With Meep, on r²SCAN+rVV10 with the gap of HSE06, we obtain for zinc-blende InAs (F-43m) a WGP ER (λ = 365 nm) of 22.3 dB and a TM transmittance of the wire-grid polarizer at 365 nm of 69 %.
Calculations on antifluorite magnesium stannide (gap: G0W0, wavelength: 365, period: 100, width: 30, height: 150) with Meep, on r²SCAN with the gap of G₀W₀@r²SCAN yield a WGP ER (λ = 365 nm) of 38.2 dB and a TM transmittance of the wire-grid polarizer at 365 nm of 72 %.
With Meep, on r²SCAN, we obtain for W2CaB6 (Immm, orthorhombic) a WGP ER (λ = 365 nm) of 23.4 dB and a TM transmittance of the wire-grid polarizer at 365 nm of 66 %.
Calculations on rock-salt LaSe (Fm-3m) (gap: HSE06, wavelength: 365, period: 100, width: 30, height: 150) with Meep, on PBEsol yield a WGP ER (λ = 365 nm) of 5.2 dB and a TM transmittance of the wire-grid polarizer at 365 nm of 82 %.
Calculations on SnGaCu2 (Fm-3m, cubic) with Meep, on r²SCAN yield a WGP ER (λ = 365 nm) of 22.6 dB and a TM transmittance of the wire-grid polarizer at 365 nm of 74 %.
With Meep, on r²SCAN, we obtain for Y4BTe3 (Cmmm, orthorhombic) a WGP ER (λ = 365 nm) of 16.0 dB and a TM transmittance of the wire-grid polarizer at 365 nm of 72 %.